Formula, Space group, Method, Result
LiBaCoF6, P21/c, HSE, sizes of the largest moments within atomic spheres (Co) 3.16 μB; sizes of the largest moments within atomic spheres (F) 0.14 μB
La2Cu2P3, C2/m, r²SCAN, formation energy -1.1 eV per atom